crystal  symmetry  method  reflectance at a wavelength of 450 nm [%]  reflectance at a wavelength of 550 nm [%]  reflectance at a wavelength of 633 nm [%]  reflectance at a wavelength of 650 nm [%]
Ga2Rh2MgLa  P-3m1  DFT-r2SCAN  47  51  59  61
ordered Ta0.5Nb0.5WB2  Pmm2  DFT-r2SCAN  47  53  54  56